DFT results

Q: What does r²SCAN give for Cd₂Pb₄S₃Se₃ (C2/m)?
A: The E_form is -0.67 eV atom⁻¹.

Task: estimate the r²SCAN result for the (10-12) surface of Sc5Ge3 (P63/mcm).
Answer: vacuum work function 3.72 eV

Q: What does r²SCAN give for Ni₃Hf₃As₄ (I-43d)?
A: The volume is 15.8 Å3/atom.

Q: What does r2SCAN+U give for MnMgO₃ ilmenite?
A: The energy above the convex hull is 0.0 meV per atom and the mass per unit volume is 4.37 g cm⁻³.

Q: What does HSE give for a random substitutional alloy of BiLaO₂Te (I4/mmm)?
A: The theoretical band gap including spin-orbit coupling is 1.28 eV.

Task: estimate the r2SCAN+rVV10 with HSE06 band edges result for hexagonal GaN (11-20) contacted by Pd₂B (101) (remark: this method failed a lab check: a barrier's change between two metals on one substrate).
Answer: n-type Schottky barrier height 1.37 eV and p-type Schottky barrier height 1.83 eV

Q: What does r²SCAN give for ZnNiY₂C (P4/mmm)?
A: The optical absorption per unit volume of a small spherical particle in water between 400 and 700 nm is 20 μm²/μm³ and the optical absorption per unit volume of a small spherical particle in water between 700 and 1350 nm is 9.2 μm²/μm³.

Task: estimate the MACE-MPA-0 (machine-learned potential) result for RuScSr₂O₆ (Fm-3m) (remark: not the ground state).
Answer: vL (polycrystal) 6.899 km/s, speed of sound (shear waves, polycrystal) 3.796 km/s and θD from the mean sound velocity 533.6 K

Task: estimate the r²SCAN result for Y2Mn17C2 (P1).
Answer: number of electrons in occupied 4d states per Y atom 2.3, occupied Y 4d band centre relative to EF -2.32 eV, number of electrons in occupied 3d states per Mn atom 5.6, occupied Mn 3d band centre relative to EF -3.02 eV, number of electrons in occupied 2p states per C atom 3.6 and occupied C 2p band centre relative to EF -4.06 eV

Q: What does r2SCAN with HSE06 band edges give for F on O's site in Y6TeO12 (R-3) (site 18f at 0.03 0.22 0.4, in the growth that favours it most)?
A: The formation energy E_f of the defect with charge +1 for a Fermi level at the top of the valence band is -2.27 eV.

Task: estimate the GW (G₀W₀@r2SCAN) result for defect spinel Ti₃Zn₂O₈.
Answer: theoretical minimum vertical gap between the valence and conduction bands 4.75 eV, Z factor at the valence band edge 0.75, Z_CBM 0.76, theoretical band gap including spin-orbit coupling 4.71 eV and theoretical SOC-corrected minimum direct gap 4.75 eV

Task: estimate the r2SCAN with spin–orbit coupling result for Pt₆Ni₅As (Immm).
Answer: total spin magnetisation (μ₀M_spin) 0.42 T

Task: estimate the r2SCAN+rVV10 and r2SCAN result for K-struvite (KMgPO₄·6H₂O).
Answer: Raman shift of the strongest line 3297 1/cm, area % of the strongest Raman peak 28, scattering efficiency of the strongest Raman-active phonon 66 ×10⁻⁹ per cm per sr, Raman scattering efficiency dS/dΩ summed over all modes 240 ×10⁻⁹ per cm per sr and average electronic permittivity εel 2.23

Task: estimate the r²SCAN result for Mn₄V₃C₅ (P-3m1).
Answer: E_form -0.29 eV atom⁻¹

Task: estimate the r²SCAN result for a CuNdSi(10-10) slab (P6₃/mmc) (outermost layer CuSi, subsurface CuSi).
Answer: vacuum work function 4.60 eV

Q: What does r²SCAN give for InIr3Te5 (P2/m)?
A: The principal EFG component Vzz at the In site is -14.9 ×10²¹ V/m², the asymmetry parameter of the electric field gradient at In is 0.92, the magnitude of CQ(In) is 278 MHz and the maximum indium nuclear quadrupole resonance (NQR) frequency is 43.0 MHz.

Q: What does r²SCAN give for MoErB₄ (Pbam)?
A: The E_form is -0.70 eV atom⁻¹.

Task: estimate the GGA-PBEsol result for Pt₈Mn (I4/mmm).
Answer: electronic density of states near the Fermi level (within about 0.4 eV) 1.158 states/eV per atom, spin polarization near EF 23.68 % and largest on-site spin moment 3.617 μ_B

Q: What does r²SCAN give for FeTi₄N₂ (Cmcm)?
A: The number of electrons in occupied 3d states per Ti atom is 2.7, the occupied Ti 3d band centre relative to EF is -2.43 eV, the number of electrons in occupied 3d states per Fe atom is 6.9, the occupied Fe 3d band centre relative to EF is -1.86 eV, the number of electrons in occupied 2p states per N atom is 4.2 and the occupied N 2p band centre relative to EF is -5.14 eV.

Task: estimate the r²SCAN result for In₂Nb₃ZrC₂ (P3m1).
Answer: volume 16.4 Å3/atom

Task: estimate the r2SCAN+rVV10 result for Ba₂SbAs (Cm).
Answer: R at λ = 450 nm 34 %, R at λ = 550 nm 34 %, R at λ = 633 nm 32 % and R at λ = 650 nm 32 %

Q: What does r²SCAN give for Au₃Ge (I4/mmm)?
A: The elastic constant C11 is 137 GPa, the elastic constant C12 is 117 GPa, the elastic constant C13 is 123 GPa, the elastic constant C33 is 147 GPa, the elastic constant C44 is 21.8 GPa and the elastic constant C66 is 2.4 GPa.

Q: What does r2SCAN+rVV10 give for the hexagonal CdSe (11-20)/SiO₂ (100) (I-42d) interface, coincidence cell 2?
A: The work per unit area to separate the interface into two free surfaces is 0.310 J/m^2, the shortest film–substrate distance is 2.19 Å and the interface dipole is -0.318 eV.

Task: estimate the r2SCAN+U result for ScCo₃K₂F₁₂ (C2/m).
Answer: electron DOS mass mde 12 mₑ, effective density of states in the conduction band at 300 K 1e+21 per cm³, energy of the next same-spin conduction band above the lowest conduction band 0.04 eV, effective mass of a hole (m*h) 7.8 mₑ, density-of-states mass md* for holes 11 mₑ and effective density of states in the valence band at 300 K 9e+20 per cm³